{"compound": "Li6Ir2O7", "space_group": "P-1", "method": "r²SCAN shifted to the HSE06 gap", "calculated onset above band gap [eV]": 0.06, "onset of direct absorption at 10 per μm [eV]": 1.51, "direct absorption at 589 nm [per μm]": 11, "efficiency of an ideal solar cell 0.5 μm thick by direct absorption [%]": 30.7}
{"compound": "iron(III) bromide", "space_group": "P1", "method": "r²SCAN+U+rVV10 shifted to the HSE06 gap", "calculated onset above band gap [eV]": 0.03, "onset of direct absorption at 10 per μm [eV]": 2.81, "direct absorption at 589 nm [per μm]": 0.00, "efficiency of an ideal solar cell 0.5 μm thick by direct absorption [%]": 9.1}
{"compound": "TlBa₂MnCl₈", "space_group": "P1̄", "method": "r²SCAN+U+rVV10 shifted to the HSE06 gap", "calculated onset above band gap [eV]": 0.04, "onset of direct absorption at 10 per μm [eV]": 2.63, "direct absorption at 589 nm [per μm]": 9.2, "efficiency of an ideal solar cell 0.5 μm thick by direct absorption [%]": 23.9}
{"compound": "BaBSe₃", "space_group": "P2₁/c", "method": "r²SCAN+rVV10 shifted to the HSE06 gap", "calculated onset above band gap [eV]": 0.12, "onset of direct absorption at 10 per μm [eV]": 2.28, "direct absorption at 589 nm [per μm]": 0.00, "efficiency of an ideal solar cell 0.5 μm thick by direct absorption [%]": 17.0}
{"compound": "Zn₃AsP", "space_group": "P2₁/m", "method": "r²SCAN shifted to the HSE06 gap", "calculated onset above band gap [eV]": 0.08, "onset of direct absorption at 10 per μm [eV]": 1.81, "direct absorption at 589 nm [per μm]": 19, "efficiency of an ideal solar cell 0.5 μm thick by direct absorption [%]": 7.8}
{"compound": "CsRbTcO₄", "space_group": "P2₁/m", "method": "r²SCAN shifted to the HSE06 gap", "calculated onset above band gap [eV]": 0.02, "onset of direct absorption at 10 per μm [eV]": 5.34, "direct absorption at 589 nm [per μm]": 0.00, "efficiency of an ideal solar cell 0.5 μm thick by direct absorption [%]": 8.8}
{"compound": "BeB₂C₂", "space_group": "Pmmn", "method": "r²SCAN shifted to the HSE06 gap", "calculated onset above band gap [eV]": 0.91, "onset of direct absorption at 10 per μm [eV]": 2.30, "direct absorption at 589 nm [per μm]": 4.8, "efficiency of an ideal solar cell 0.5 μm thick by direct absorption [%]": 10.7}
{"compound": "Sr8As5H", "space_group": "I-4", "method": "r²SCAN+rVV10 shifted to the HSE06 gap", "calculated onset above band gap [eV]": 0.23, "onset of direct absorption at 10 per μm [eV]": 2.47, "direct absorption at 589 nm [per μm]": 0.00, "efficiency of an ideal solar cell 0.5 μm thick by direct absorption [%]": 15.7}
{"compound": "LiCe₃S₆", "space_group": "Cmc2₁", "method": "r²SCAN shifted to the HSE06 gap", "calculated onset above band gap [eV]": 0.03, "onset of direct absorption at 10 per μm [eV]": 0.53, "direct absorption at 589 nm [per μm]": 28, "efficiency of an ideal solar cell 0.5 μm thick by direct absorption [%]": 11.4}
{"compound": "Sr₄GeN₄", "space_group": "C2/c", "method": "r²SCAN shifted to the HSE06 gap", "calculated onset above band gap [eV]": 0.45, "onset of direct absorption at 10 per μm [eV]": 2.92, "direct absorption at 589 nm [per μm]": 0.0092, "efficiency of an ideal solar cell 0.5 μm thick by direct absorption [%]": 11.9}
{"compound": "HgInSCl", "space_group": "R3m", "method": "r²SCAN+rVV10 shifted to the HSE06 gap", "calculated onset above band gap [eV]": 0.41, "onset of direct absorption at 10 per μm [eV]": 2.35, "direct absorption at 589 nm [per μm]": 4.6, "efficiency of an ideal solar cell 0.5 μm thick by direct absorption [%]": 17.7}
{"compound": "NaCuBr₄", "space_group": "P2₁/c", "method": "r²SCAN+rVV10 shifted to the HSE06 gap", "calculated onset above band gap [eV]": 0.22, "onset of direct absorption at 10 per μm [eV]": 1.56, "direct absorption at 589 nm [per μm]": 37, "efficiency of an ideal solar cell 0.5 μm thick by direct absorption [%]": 25.6}